According to r²SCAN+rVV10, a film of Cu(110) (Fm-3m) on Zn2SnO4(100) (Imma) [spinel (110)] has a shortest distance across the interface of 1.82 Å and a dipole-induced potential shift at the interface of -0.244 eV. According to r²SCAN+rVV10, a film of TiH2(101) (I4/mmm) on Bi2Te2S(0001) (R-3m) has a shortest distance across the interface of 2.62 Å. At the r²SCAN+rVV10 level, a film of Nb3Au(110) (Pm-3n) on ZnPtF6(01-12) (R-3) shows a shortest distance across the interface of 2.05 Å and a dipole-induced potential shift at the interface of -2.69 eV. At the r²SCAN+rVV10 level, a film of HfO2(001) (P42/nmc) on GaP(100) (F-43m) shows a shortest distance across the interface of 1.79 Å and a dipole-induced potential shift at the interface of -1.15 eV.